Simulation summary

- rhombohedral Rb2Cu3RhF12 (R-3m, rhombohedral): DFT (r2SCAN) total magnetic moment 1.81 μB/formula unit
- tetragonal MoCo4Ga3 (I4/mmm, tetragonal): mBEEF (remark: another spin order may be lower) total magnetic moment 3.36 μB/formula unit